| Crystal | Space group | Theory | Result |
|---|---|---|---|
| hexagonal Nb4InB2P | P-6m2 | DFT (PBEsol) | cell volume V (8 atoms) 120.3 Å³ |
| tetragonal Ba11Co4O20 | P422 | r2SCAN+U | volume of the unit cell 626.9 Å³; number of atoms in the cell 35 |
| trigonal FrRb2H3 | P-3m1 | r2SCAN+rVV10 | volume of the conventional unit cell (6 atoms) 170.4 Å³ |
| Sb2SeTe2 | R3m | PBE+D3(BJ) | cell volume V (hexagonal axes) 443.0 Å³; number of atoms in the cell 15 |
| cubic IrLi3N | Pm-3m | DFT (PBEsol) | unit cell volume (5 atoms) 54.49 Å³; volume per atom 10.90 Å³ |
| tetragonal Cd2TeS | P-4m2 | CHGNet 0.3.0+D3(BJ) (machine-learned potential) | cell volume V 119.2 Å³; number of formula units Z 1 |
| tetragonal InAlSb2 | P-4m2 | SCAN | conventional cell volume 127.4 Å³; number of formula units Z 1 |
| monoclinic TeBr3 | Cm | r2SCAN+D3(BJ) | conventional cell volume (Z = 4) 550.8 Å³ |
| tetragonal TiMoN | I-4m2 | MACE-MPA-0 (machine-learned potential) | volume of the unit cell (Z = 4) 146.4 Å³ |
| orthorhombic Zn4SeS2Te | Pmm2 | r2SCAN+rVV10 | unit cell volume 177.8 Å³; number of formula units Z 1; volume per atom 22.23 Å³ |
| tetragonal CsFeRuAs2 | I-4m2 | r2SCAN meta-GGA | unit-cell volume (10 atoms) 233.7 Å³ |
| tetragonal Ba3V2O7 | I4/mmm | r2SCAN meta-GGA | conventional cell volume (24 atoms) 330.5 Å³ |
| tetragonal Pt3Ni | P4/mmm | EAM (force field) | unit cell volume 55.40 Å³; number of atoms in the cell 4 |
| Y3BiO2S4 | Cm | r2SCAN meta-GGA | cell volume V (20 atoms) 398.9 Å³ |
| WMo4 | C2/m | MACE-MPA-0 (machine-learned potential) | cell volume (10 atoms) 157.4 Å³ |
| orthorhombic Cs2AuNbSe4 | Fddd | DFT (PBE) | unit cell volume 2363 Å³; number of atoms in the cell 64 |
| rhombohedral ordered Cd0.2Zn0.8S | R3m | PW91 | volume of the unit cell (hexagonal axes) 632.2 Å³; number of atoms in the cell 30 |
| tetragonal Na2CdSnS4 | I-4 | OFR2 | volume of the unit cell (16 atoms) 413.5 Å³; volume per atom 25.84 Å³ |
| ε-TeI4 | - | optB86b-vdW | cell volume 3325 Å³; number of atoms in the cell 80 |
| Ni5Pd3Si2Ge6 | Pm | PET-OMat-S (machine-learned potential) | conventional cell volume 231.1 Å³; number of atoms in the cell 16; volume per atom 14.44 Å³ |
| hexagonal V2NP | P63/mmc | PET-OMAD-S (machine-learned potential) | unit-cell volume (8 atoms) 85.18 Å³ |
| chalcopyrite BeSnP2 | - | r2SCAN+D3(BJ) | volume of the unit cell (Z = 4) 313.0 Å³; volume per atom 19.56 Å³ |
| A15 V3Ir | - | SCAN | conventional cell volume 106.1 Å³; number of formula units Z 2 |
| tetragonal ordered CuCd0.5Zn0.5O2 | P4/mmm | SevenNet-l3i5 (machine-learned potential) | unit cell volume (8 atoms) 86.61 Å³ |